Computed values

- CdGa2SiP4 (I-42m): r2SCAN, harmonic, at constant volume constant-volume heat capacity at 298 K (r2SCAN, harmonic approximation) 172.0 J/(mol K)